DFT results

ilmenite-type KSbO3, at 300 kelvin by r²SCAN → lattice thermal conductivity (a) 8.2 W/(m K), lattice thermal conductivity (b) 8.2 W/(m K), lattice thermal conductivity (c) 2.7 W/(m K)
Cs2LiNF6 [Fm-3m], at 9 GPa by PET-OMat-S (machine-learned potential) → volume 13.4 Å³ per atom
Ag5TeS6 [C2/m] by r²SCAN (remark: elastically unstable) → elastic constant (C11) 80.5 GPa, elastic constant (C12) 52.2 GPa, elastic constant (C13) 49.3 GPa, elastic constant (C22) 111 GPa, elastic constant (C23) 59.7 GPa, elastic constant (C33) 95.1 GPa
monoclinic PrAl3B4O12(11-1) slab, top layer 2 O, then O, Al, O and B3O2, from the bulk band edges by r²SCAN (remark: 4f levels left out) → surface electron affinity 1.85 eV
MgKHF2 [P2/m] by r2SCAN+rVV10 → formation energy -2.53 eV per atom
LaBa2GeS5 [Cmc21] by r2SCAN+rVV10 → elastic constant (C44) 18.1 GPa, elastic constant (C55) 30.3 GPa, elastic constant (C66) 25.6 GPa
AgAl3As2Se2 [P-4m2], Se vacancy, in the growth that favours it most by r2SCAN with HSE06 band edges → formation energy with Fermi level in mid gap 1.80 eV
PtIn [C2/m], (010) surface, ending in PtIn over PtIn by r²SCAN → surface energy 1.09 J/m²
Zr2MgO5 [Cmcm] by HSE06 → theoretical band gap 6.04 eV
Ag2BaGeSe3S [P1] by r2SCAN + spin-orbit coupling (remark: The undoped crystal's own electrons and holes change the coefficient by 10 μV/K or more up to 10¹⁹ per cm³ at 900 K, and the second set's often at heavier doping and lower temperature too. Those values hang on the gap, and on giving electrons and holes the same relaxation time. r2SCAN usually makes a gap too narrow. HSE06 gives these bands a gap of 1.13 eV) → undoped conductivity over relaxation time (300 K) 9.6e-06 ×10¹⁸ per Ω m s, undoped conductivity over relaxation time (600 K) 0.0093 ×10¹⁸ per Ω m s, undoped conductivity over relaxation time (900 K) 0.12 ×10¹⁸ per Ω m s
TcMgF6 [P-31c] by r²SCAN → Neel temperature 2.2 K, mean field temperature 4.4 K, Curie Weiss temperature -3.3 K, magnon bandwidth 0.80 meV, fastest magnon speed 0.46 km/s, slowest magnon speed 0.15 km/s
In2SSe2 [R-3m] by optB86b-vdW → elastic constant C44 13.37 GPa, Poisson's ratio (Hill average) 0.280
RuPd [P-3m1], 2/2 SL by LAK → density of states within about 0.4 eV of the Fermi level 1.083 states/eV per atom
Zr4BN2(100) slab [Cmcm], top layer Zr4BN2, then Zr4BN2 by r²SCAN → outer atoms move out from slab middle (B) -0.29 Å, outer atoms move out from slab middle (N) -0.18 Å
FeNiLa3S7 [P63] by r²SCAN → Neel temperature 124 K, Curie Weiss temperature -126 K, fastest magnon speed 11 km/s
beta-Nb2C [P-31m] by r²SCAN → density 7.80 g/cm³, energy above competing phases 21 meV/atom, cohesive energy 7.40 eV/atom, states at Fermi level 0.37 per eV per atom [experiment: Nb2C (hexagonal): density 7.8 g/cm³ (298 K); Nb2C (hexagonal, P63/mmc): cohesive energy 8.1 eV per atom (atomization energy from thermochemical data at 298 K)]